r2SCAN meta-GGA run on barium tetraphosphate in P-1, triclinic finished: elastic stiffness C44 = 16.6 GPa, elastic stiffness C55 = 23.3 GPa, elastic stiffness C66 = 28.1 GPa, elastic stiffness C14 = -2.7 GPa, elastic stiffness C15 = -1.0 GPa, elastic stiffness C16 = 0.2 GPa
r2SCAN meta-GGA run on Pd3Ge in I4/mcm, tetragonal finished: interband part of Im ε(ω) at a photon energy of 3 eV = 14, interband part of Im ε(ω) at a photon energy of 5 eV = 6.4
HSE06 with spin–orbit coupling run on Rb3Au7 in Cmmm finished: intrinsic Seebeck coefficient at 300 K = -2 μV/K, intrinsic Seebeck coefficient at 600 K = -2 μV/K, intrinsic Seebeck coefficient at 900 K = -2 μV/K
HSE06 hybrid DFT run on KTl4Se2I in I4/mcm, tetragonal finished: calculated band gap = 0.7 eV